Zn2SSe (Pmc21) was studied in DFT-PBEsol, where its unit-cell volume equals 166.3 Å³ and its number of atoms in the cell equals 8.
Within hybrid DFT (HSE06), Ta2TiIr (Fm-3m) is found to have a unit-cell volume (Z = 4) of 257.2 Å³.
Within SevenNet-l3i5 (machine-learned potential), Sc3InN4 (R-3m) is found to have a unit-cell volume (hexagonal axes) of 285.6 Å³ and a number of formula units Z of 3.
CdSn2SSe2 (P3m1) was studied in vdW-DF-cx, where its unit-cell volume equals 149.1 Å³ and its number of atoms in the cell equals 6.
LuCuAs2 (P4/nmm) was studied in DFT (r2SCAN), where its unit-cell volume equals 143.1 Å³ and its number of formula units Z equals 2.
Within DFT-PBE, YAuSn (P63mc) is found to have a unit-cell volume of 143.4 Å³, a number of formula units Z of 2 and a volume per atom of 23.89 Å³.
Within DFT-PBEsol, Ti6IrPt (Pm-3) is found to have a unit-cell volume (Z = 1) of 122.4 Å³.
NbTcO4 (I41md) was studied in DFT (r2SCAN), where its unit-cell volume equals 271.2 Å³ and its number of formula units Z equals 4.
Within hybrid DFT (HSE06), Rb3TaS4 (I-43m) is found to have a unit-cell volume (Z = 2) of 536.8 Å³.
ordered LiMg0.5Cd0.5P (P-4m2) was studied in DFT (r2SCAN), where its unit-cell volume (6 atoms) equals 110.1 Å³ and its volume per atom equals 18.35 Å³.
Within PET-OMat-S (machine-learned potential), HfTa2VC3 (R3m) is found to have a unit-cell volume (hexagonal axes) of 257.1 Å³ and a number of formula units Z of 3.
LuFe2 (Fd-3m) was studied in DFT-PBEsol, where its unit-cell volume equals 344.3 Å³, its number of atoms in the cell equals 24 and its volume per atom equals 14.35 Å³.
Ga4PAs3 (Pmm2) was studied in DFT-PBE, where its unit-cell volume equals 186.1 Å³ and its number of formula units Z equals 1.
Within DFT (r2SCAN), InSe (I4/mcm) is found to have a unit-cell volume of 453.1 Å³ and a number of atoms in the cell of 16.
Tl3Ag5Te4 (Pm) was studied in DFT-PBE, where its unit-cell volume (12 atoms) equals 350.4 Å³ and its volume per atom equals 29.20 Å³.
Sc5Ru4Rh (P4/mmm) was studied in DFT (r2SCAN), where its unit-cell volume equals 163.2 Å³ and its number of atoms in the cell equals 10.